SnNb(PO4)2 (C2/m, No. 12) by DFT-r2SCAN → magnetization M 0.0 μ_B/atom
PaPuO4 (I41/amd) by r2SCAN+U → V/N 14 Å3/atom
Ba2SrRhSe6 (Fm-3m, No. 225) by BLYP → magnetization M 0.0 μ_B/atom
Ba14Rh3Au6 (Cm, No. 8) by DFT-r2SCAN → Ba 5d partial density of states at the Fermi level per eV per Ba atom 0.69, Rh 4d partial density of states at the Fermi level per eV per Rh atom 0.16, Au 5d partial density of states at the Fermi level per eV per Au atom 0.027
MgGa2Te3Se (P1) by SevenNet-l3i5 (machine-learned potential) → lowest zone-centre optic mode frequency (negative when imaginary) 60.27 cm⁻¹
ordered TlSbTe0.5Se0.5S (P-1, No. 2) by vdW-DF-cx → magnetization M 0.0 μ_B/atom
FePt3Sb8 (P2/m, No. 10) by DFT-r2SCAN → abs(m_spin) on Fe (SOC) 1.64 μ_B
ZnTeI (C2/m, No. 12) by r2SCAN+rVV10 → I 5p electron count per atom (filled states) 5.5, VBM-referenced center of mass of the occupied I 5p partial DOS -2.49 eV
ordered Ba0.5Sr1.5Sn (Pmc21, No. 26) by HSE06+SOC → number density of carriers of each sign without doping at 300 K 2.3e+14 cm^-3, number density of carriers of each sign without doping at 600 K 1.7e+17 cm^-3, number density of carriers of each sign without doping at 900 K 2.5e+18 cm^-3
Ba2TiS4 (Pnma, No. 62), Ho_Ba, 4c (0.02, 0.25, 0.17) by r2SCAN+rVV10 with HSE06 band edges (remark: further charges may be stable) → number of unpaired non-4f electrons (q = +1) 0.00, number of unpaired non-4f electrons (q = 0) 1
Sr2Bi3 (Pnna, No. 52) by r2SCAN+rVV10 → Sr 4d partial density of states at the Fermi level per eV per Sr atom 0.12, Bi 6s partial density of states at the Fermi level per eV per Bi atom 0.025, Bi 6p partial density of states at the Fermi level per eV per Bi atom 0.31
D022 TaPd3 by PBEsol+SOC → electrical resistivity along the a axis at 300 K 9.2 micro-ohm cm, resistivity ρ_c at T = 300 K 12 micro-ohm cm
TiV6Mo5 (Cmmm, No. 65), (010)-oriented surface, thickness t = 19.4 Å by HSEsol (remark: doubtful: it includes the strain energy of another functional's geometry) → γ_surf 3.1 J/m2
Ge2SiF8 (C2/m, No. 12) by DFT-HSE06 → computed E_gap 6.2 eV
ordered Cs0.25K0.75Au (Im-3m, No. 229) by PET-OMAD-S+D3(BJ) (machine-learned potential) → V/N 28 Å3/atom
CdNiCl5 (C2/c, No. 15) by r2SCAN+U → energy above the convex hull 153 meV atom⁻¹, theoretical density 3.48 g/cm^3
PdIn (Pm-3m, No. 221), Ta_In, 1 in every 16 substituted by optB86b-vdW → density of states N(E) averaged over approximately E_F ± 0.4 eV 0.445 states/eV per atom
LuGaO (R-3m, No. 166) by DFT-r2SCAN → theoretical density 8.54 g/cm^3, E_hull (compound itself excluded from the hull) 149 meV atom⁻¹, cohesive energy 5.56 eV/atom, DOS at E_F 0.31 per eV per atom
Ag4NiF7 (P-1, No. 2) by r2SCAN+U → Ag 4d partial density of states at the Fermi level per eV per Ag atom 0.86, Ni 3d partial density of states at the Fermi level per eV per Ni atom 0.087, F 2p partial density of states at the Fermi level per eV per F atom 0.25
YNi5Ga7 (Imm2) by DFT-r2SCAN → average QTAIM atomic volume of Y 14.4 Å^3, average QTAIM atomic volume of Ni 13.0 Å^3, average QTAIM atomic volume of Ga 14.3 Å^3
Gd2MgSiO6 (P21/c, No. 14) by DFT-r2SCAN → formation energy -3.4 eV/atom
YCo9Al2 (P4/mbm, No. 127) by r2SCAN+SOC → local orbital moment on Al for spin quantisation along the c axis -0.001 μ_B, local orbital moment on Y for spin quantisation along the a axis -0.010 μ_B, local orbital moment on Al for spin quantisation along the a axis -0.002 μ_B
rock-salt YTe (Fm-3m) by r2SCAN+rVV10 → average Bader charge of Y 1.62 e, average Bader charge of Te -1.62 e
Th3HgC (Pm-3m, No. 221) by DFT-r2SCAN → V/N 26 Å3/atom